DFT results

GGA-PBE gives TaSbO5 (Amm2) a conventional cell volume of 203.2 Å³, a number of formula units Z of 2 and a volume per atom of 14.51 Å³.